Computed values

Fr2CuAgS3O (Cm) was studied in r2SCAN (remark: doubtful: the cell and its end members may not have kept one structure), where its energy of mixing from Fr2CuAgO4 and Fr2CuAgS4 in the Amm2 structure equals 24.33 meV/atom.